DFT results

Formula; Space group; System; Theory; Remark; Result
ordered Mg0.5Zn0.5Te; Cm; -; r²SCAN+rVV10; -; "average phonon frequency of the Mg atoms 237 cm-1; average phonon frequency of the Zn atoms 132 cm-1; average phonon frequency of the Te atoms 103 cm-1"
GdIrGe; Pnma; -; DFT-r2SCAN; -; DOS at the Fermi level 0.39 per eV per atom
Ca5 Hg3; I4/mcm; -; DFT-r2SCAN; -; "Ca 3d partial density of states at the Fermi level per eV per Ca atom 0.70; Hg 5d partial density of states at the Fermi level per eV per Hg atom 0.013"
Cd1 H1 O3 P1; R-3; absolute temperature 300 K; DFT-r2SCAN; -; "frequency at 50% cumulative lattice thermal conductivity 39 cm-1; frequency at 90% cumulative lattice thermal conductivity 85 cm-1"
SrCaMg4Si2Sn2; Amm2; -; DFT (LDA); doubtful: it includes the strain energy of another functional's geometry; ΔH_f -0.38 eV atom⁻¹
F5 Mg4 N1; C2/m; -; DFT-r2SCAN; -; "optical permittivity ε_opt 2.36; vibrational part of the static dielectric constant 9.32; refr. index 1.54; double refraction 0.049; reflectance in the transparent region below the gap 0.045; electronic contribution to the polarizability 8.37 Å³ per formula unit"
zincblende BeSe; -; copper substitutional on beryllium; r²SCAN with HSE06 band edges; further charges may be stable; PL FWHM (300 K, electron capture, initial charge 0) 0.30 eV
Ba1 Cu1 Sb1; P63/mmc; -; DFT-r2SCAN; -; "density ρ 6.11 g/cc; decomposition energy ΔE_d (compound minus competing phases) -19 meV atom⁻¹; cohesion energy 3.67 eV atom⁻¹; DOS at the Fermi level 0.05 per eV per atom"
In6 Ir1 Sr1; P4/mmm; -; DFT-r2SCAN; -; "wavelength of the reflectance dip 720 nm; reflectance at the dip minimum 48 %"
As2 Pb1 Sn2; R-3m; -; r²SCAN+rVV10; -; "V_zz at the Pb nucleus -2.43 ×10²¹ V/m²; (V_xx − V_yy)/V_zz at the Pb site 0.00; V_zz at the Sn nucleus -4.97 ×10²¹ V/m²; (V_xx − V_yy)/V_zz at the Sn site 0.00; V_zz at the As nucleus -0.16 ×10²¹ V/m²; (V_xx − V_yy)/V_zz at the As site 0.00"
10H-SiC; P3m1; self-localized hole; DFT-r2SCAN; no self-trapped carrier was found; trapping energy E_trap 0.00 eV
Lu1 Ru4 Sn2 V1; P4/mmm; (001) face; DFT-r2SCAN; -; surface energy 2.09 J m⁻²
Br3 Cl1 Ir1; Cc; -; r²SCAN+rVV10; -; maximum ρλ over the transport axes 305 ×10⁻¹⁶ Ω m²
CoIrF6; R-3; -; r²SCAN+U and HSE06; -; "optical permittivity ε_opt 2.88; vibrational part of the static dielectric constant 2.08; refr. index 1.70; double refraction 0.030; reflectance in the transparent region below the gap 0.067; electronic contribution to the polarizability 9.16 Å³ per formula unit"
Al1 As5 Ga2 In2; I-4m2; -; PET-OMAD-S (machine-learned potential); without LO-TO splitting; highest phonon wavenumber at q = 0 (without LO–TO splitting) 355 cm-1
Bi1 Cd1 Sb1; P1; -; DFT-HSE06; -; theoretical band gap including spin-orbit coupling 0.00 eV
Ti4Fe2IrRh; P4/mmm; 1 + 1 superlattice; PBEsol+SOC; -; "electronic DOS in a window of about ±0.4 eV centered on the Fermi energy 0.811 states/eV per atom; largest atomic spin magnetic moment 1.108 μ_B; largest absolute orbital contribution to an atom's magnetic moment 0.013 μ_B"
NaNd(SO4)2·H2O; P3121; -; DFT-r2SCAN; 4f levels left out; "band-gap shift per unit pressure 77.3 meV/GPa; theoretical dE_g/d ln V -4.48 eV; theoretical slope of the minimum direct gap vs. ln(V/V_0) -4.48 eV; bulk modulus (K) 57.9 GPa"
Ca1 Ge2 Rh2; P4/nmm; -; DFT-r2SCAN; -; "absorptive part of the interband relative permittivity at 0.5 eV 87; absorptive part of the interband relative permittivity at 0.75 eV 57; absorptive part of the interband relative permittivity at 1 eV 34; absorptive part of the interband relative permittivity at 1.25 eV 34; absorptive part of the interband relative permittivity at 1.5 eV 23; absorptive part of the interband relative permittivity at 2 eV 12"
Ce1 Cs3 Ho2 Te6; C2/m; neutral vacancy on the cesium sublattice, lattice site 2a (0 0 0), μ_Cs at the Cs-rich limit; r²SCAN+rVV10; -; ΔE_f without atomic relaxation 2.39 eV
GaHfS; P4/nmm; -; DFT-r2SCAN; -; "occupation n_4s per Ga atom 1.0; centroid of the occupied Ga 4s PDOS (E_F = 0) -6.43 eV; occupation n_4p per Ga atom 2.2; centroid of the occupied Ga 4p PDOS (E_F = 0) -3.10 eV; occupation n_5d per Hf atom 2.9; occupation n_3p per S atom 4.6"
Ga2 Ta3; P4/mbm; -; PET-OMAD-S (machine-learned potential); -; "polycrystalline shear modulus in the Voigt-Reuss-Hill approximation 102.4 GPa; Hill Young's modulus E_H 259.2 GPa; C11 305.1 GPa; C12 133.8 GPa; C13 128.1 GPa; C33 272.4 GPa"
Ag2 Ba1 Ge1 S1 Te3; P1; -; HSE06 + spin-orbit coupling; -; "intrinsic Seebeck coefficient along the least conductive principal axis at room temperature -439 μV/K; intrinsic Seebeck coefficient along the least conductive principal axis at 600 K -229 μV/K; intrinsic Seebeck coefficient along the least conductive principal axis at 900 K -154 μV/K"
B1 Be1 Mo1 W1; Amm2; -; DFT-r2SCAN; -; density of states at the Fermi level with spin-orbit coupling 0.38 per eV per atom